Calculated properties

SevenNet-0 (machine-learned potential) predicts that Pd5SnSi (No. 123) has a unit cell volume of 112.9 Å³ and a number of atoms in the cell of 7. PET-OMAD-S (machine-learned potential) gives LuB6 (No. 221) a cell volume V (7 atoms) of 67.46 Å³. PET-OMat-S (machine-learned potential) gives TaNbPt3 (P4mm) a cell volume V of 167.2 Å³ and a number of atoms in the cell of 10. r2SCAN+U predicts that Cs4CoTiO6 (No. 38) has a unit cell volume (24 atoms) of 551.3 Å³. r²SCAN predicts that Al7O3(PO4)5 (P1) has a unit cell volume (Z = 1) of 473.9 Å³ and a volume per atom of 13.54 Å³. r2SCAN+rVV10 gives Cs7SbTe2 (P2/m) a volume of the conventional unit cell (20 atoms) of 1074 Å³. PET-OMat-S (machine-learned potential) predicts that YScInN3 (No. 44) has a unit cell volume (12 atoms) of 157.6 Å³ and a volume per atom of 13.13 Å³. HSE predicts that NaLi3(SO4)2 (No. 166) has a conventional cell volume (hexagonal axes, 42 atoms) of 402.4 Å³ and a volume per atom of 9.580 Å³. GGA-PBEsol predicts that CoRu3Si8 (Pm-3m) has a unit cell volume of 170.9 Å³, a number of atoms in the cell of 12 and a volume per atom of 14.24 Å³. r²SCAN gives Cd2HgZnSe4 (No. 25) a unit cell volume of 218.7 Å³ and a number of atoms in the cell of 8. GGA-PBE gives InGaSb2 (No. 156) a unit cell volume of 133.0 Å³ and a number of atoms in the cell of 4. r²SCAN gives Sr23PtNb4O32 (No. 38) a volume of the conventional unit cell of 2081 Å³, a number of atoms in the cell of 120 and a volume per atom of 17.34 Å³.